First-principles data

Formula, Symmetry, Functional, Result
Ga2SeS, R3m, DFT-LDA, "unit cell volume (hexagonal axes, 12 atoms) 266.1 Å³; volume per atom 22.18 Å³"
Mg2SnSiN4, I-4, DFT-LDA, conventional cell volume 191.1 Å³; number of formula units Z 2
SnSi7, P3m1, GFN1-xTB (tight binding), cell volume (8 atoms) 184.3 Å³
Ti2Co2GeSi, P-6, r2SCAN meta-GGA, conventional cell volume 235.7 Å³; number of formula units Z 3; volume per atom 13.09 Å³
Zr3Cu2AuAl3, P-62m, vdW-DF-cx, unit cell volume (9 atoms) 153.9 Å³; volume per atom 17.10 Å³
VCo4Ga3, Cmcm, DFT (PBEsol), volume of the conventional unit cell (Z = 4) 367.3 Å³
strontium chlorite, C2, r2SCAN meta-GGA, cell volume V (Z = 2) 228.2 Å³
SnSiO4, Cmmm, SevenNet-l3i5 (machine-learned potential), unit cell volume 121.8 Å³; number of formula units Z 2; volume per atom 10.15 Å³
SrHgBr3, R3c, DFT (PBEsol), unit cell volume (hexagonal axes) 1029 Å³; number of atoms in the cell 30
AgAuZnCl4, I-4, DFT (PBEsol), cell volume V 367.2 Å³; number of formula units Z 2
Cd2Zn3S3Te2, Cm, HSE06 hybrid DFT, volume of the unit cell 507.1 Å³; number of formula units Z 2
AgNiSn2, P-3m1, DFT (PBE), cell volume V 81.45 Å³; number of atoms in the cell 4
LuAuAl, P-62m, DFT (PBEsol), conventional cell volume 175.0 Å³; number of atoms in the cell 9
spinel magnesium gallium oxide, -, HSE06 hybrid DFT, cell volume V (56 atoms) 579.6 Å³
ε-diindium trisulfide, -, DFT (PBE), volume of the unit cell (hexagonal axes) 687.9 Å³; number of formula units Z 6
AuRh5Se8, F-43m, r2SCAN meta-GGA, conventional cell volume 1135 Å³; number of atoms in the cell 56; volume per atom 20.27 Å³